Calculations on InRhPt2 (I4/mmm) with r²SCAN yield a ΔE_hull of 71 meV atom⁻¹, a cohesive energy of 5.12 eV/atom, a density of states at the Fermi energy of 0.74 per eV per atom, a bare Sommerfeld coefficient of 7.00 mJ/(mol K²), a crystal density of 15.81 g cm⁻³ and a formation energy with SOC of -0.296 eV/atom.
Calculations on InZn2Sc6 (Immm) with r²SCAN yield a ΔE_hull of 58 meV atom⁻¹, a cohesive energy of 3.58 eV/atom, a density of states at the Fermi energy of 0.74 per eV per atom, a bare Sommerfeld coefficient of 15.75 mJ/(mol K²) and a crystal density of 4.31 g cm⁻³.
Calculations on BiRhMg3 (Pm) with r²SCAN yield a ΔE_hull of 136 meV atom⁻¹, a cohesive energy of 2.82 eV/atom, a density of states at the Fermi energy of 0.32 per eV per atom, a bare Sommerfeld coefficient of 3.80 mJ/(mol K²), a crystal density of 6.01 g cm⁻³ and a formation energy with SOC of -0.232 eV/atom.
With r²SCAN, we obtain for Cu4Rh2La3 (C2/m) a ΔE_hull of 52 meV atom⁻¹, a cohesive energy of 4.64 eV/atom, a density of states at the Fermi energy of 0.46 per eV per atom, a bare Sommerfeld coefficient of 9.63 mJ/(mol K²) and a crystal density of 7.78 g cm⁻³.